Simulation summary

Task: estimate the DFT (PBEsol) result for tetragonal NaSn₂ (I4/mmm, no. 139).
Answer: unit cell volume 161.2 Å³ and number of atoms in the cell 6

Q: What does DFT (PBE) give for trigonal MnCd₄S₅ (P3m1, no. 156)?
A: The cell volume V is 506.4 Å³ and the number of atoms in the cell is 20.